{"formula": "1T-PtS2", "sg": "P-3m1, no. 164", "case": "S 2p3/2 core level", "xc": "HSE06", "binding energy from the valence band top [eV]": 161.32}
{"formula": "Nb3S5", "sg": "P1, no. 1", "case": "(1-13) facet, top layer S (out of 5 S), then 5 Nb and, on the other side, top layer 4 S (out of 5 S), then NbS5", "xc": "r2SCAN", "mean surface energy [J/m²]": 1.02, "mean tensile surface stress averaged over directions [N/m]": 1.0}
{"formula": "NiPdCuSn", "sg": "I-4m2", "xc": "r2SCAN", "field gradient Vzz (Ni) [×10²¹ V/m²]": 2.57, "field gradient's asymmetry (Ni)": 0.00, "quadrupole coupling size (Ni) [MHz]": 10.1, "highest NQR line (Ni) [MHz]": 5.04, "field gradient Vzz (Pd) [×10²¹ V/m²]": 3.86, "field gradient's asymmetry (Pd)": 0.00}
{"formula": "HgSnCl4", "sg": "C2/c", "xc": "r2SCAN+rVV10 shifted to the HSE06 gap", "refractive index at 589 nm (along b)": 2.01, "refractive index at 589 nm (nearly perpendicular to the ab plane)": 2.04, "refractive index at 589 nm (at 7° from a)": 2.27}
{"formula": "AlCuBr4", "sg": "P-42c, no. 112", "case": "magnesium incorporated on the aluminum sublattice, assuming phase equilibrium with the bulk decomposition products", "xc": "r2SCAN+rVV10 with HSE06 band edges", "remark": "further charges may be stable", "formation energy with Fermi level at valence band top (charge 0) [eV]": 1.27, "formation energy with Fermi level at valence band top (charge -1) [eV]": 2.37}
{"formula": "Fe2Y2O7", "sg": "Fd-3m, no. 227", "xc": "r2SCAN+U", "elastic constant (C11) [GPa]": 314, "elastic constant (C12) [GPa]": 124, "elastic constant (C44) [GPa]": 58.2}
{"formula": "cubic SrCl2 (111)/hexagonal BaAgSb (0001)", "xc": "r2SCAN+rVV10", "work of separation [J/m²]": 0.381, "shortest distance across [Å]": 3.17, "interface dipole [eV]": 1.47}
{"formula": "Pb2PtCaO6", "sg": "Cmmm, no. 65", "case": "uniaxial [100] strain of +4.5%", "xc": "LAK", "remark": "doubtful: the average over energy may be far from the value at the Fermi level itself, and can even change the other way", "density of states within about 0.2 eV of the Fermi level [states/eV per atom]": 0.149}
{"formula": "ordered Ta0.5Nb0.5As", "sg": "Imm2, no. 44", "xc": "r2SCAN", "shear modulus [GPa]": 101, "Young's modulus [GPa]": 255, "Poisson ratio": 0.26, "density [g/cm³]": 10.1, "hydrostatic bulk modulus [GPa]": 178, "universal anisotropy index": 0.51}
{"formula": "Cd2BeS2Se", "sg": "I-4m2, no. 119", "xc": "r2SCAN", "volume [Å³ per atom]": 22}
{"formula": "Mg3Zr5", "sg": "Cmmm", "xc": "r2SCAN", "states at the Fermi level per eV per atom of its element (Zr 4d)": 1.33}
{"formula": "Sc2Ni2O7", "sg": "Fd-3m, no. 227", "xc": "r2SCAN", "energy above hull [meV/atom]": 0.0, "cohesive energy [eV/atom]": 5.66, "density [g/cm³]": 5.03}
{"formula": "C6H7ClINO4", "sg": "P-1", "xc": "HSE06", "calculated band gap [eV]": 4.6}
{"formula": "C6H5FN2", "sg": "P-1, no. 2", "xc": "HSE06+D3(BJ)", "mean electron mass [electron masses]": 4.87}
{"formula": "Ba2LaYS4", "sg": "P2/m", "xc": "HSE06", "calculated band gap [eV]": 0.0}
{"formula": "Ti4Cr2Ba2O13", "sg": "C2/m, no. 12", "xc": "r2SCAN+U", "calculated least direct gap [eV]": 2.47, "calculated band gap with spin-orbit coupling [eV]": 2.45}